Computed values

DFT-HSE06 gives a neutral Si-on-Ge antisite (site 8 of 9) in Ge9Si5 in Cm (42-atom cell, Si-rich) (remark: doubtful: it includes the strain energy of another functional's geometry) a formation energy E_f of 0.03 eV. DFT-r2SCAN gives Hf3Ga5 in Pmmm, #47 a length of lattice vector a of 3.934 Å, a cell parameter along the b axis of 4.125 Å, a unit-cell parameter c of 8.604 Å, a crystal density of 10.51 g/cc and a nearest-neighbor distance averaged over all atoms of 2.795 Å. DFT-r2SCAN predicts that strontium boride in Pm-3m, #221 has a density of electronic states at ε_F of 0.009 per eV per atom. DFT-r2SCAN predicts that NpRh3Zn2 in P-3m1, #164 has a net magnetic moment μ of 0.53 Bohr magnetons per atom. DFT-r2SCAN gives Ca9Fe2N8 in C2/m, #12 a principal component of the electric field gradient at the iron site of -3.17 ×10²¹ V/m² and a η_Q(Fe) of 0.34. PET-MAD-S 1.6 (machine-learned potential) gives ScY4N5 in I4/m, #87 a V/N of 14.1 Å3/atom. r2SCAN with HSE06 band edges predicts that a C_{N} center in ZnWN2 in P63/mmc, #194 (in equilibrium with the phases into which the crystal would decompose) has a formation energy E_f of the defect with charge 0 for a Fermi level at the top of the valence band of 1.24 eV and a formation energy E_f of the defect with charge -1 for a Fermi level at the top of the valence band of 1.25 eV. DFT-r2SCAN predicts that tricobalt carbide in Pnma, #62 has a shear modulus of 72 GPa and a tensile modulus of 198 GPa.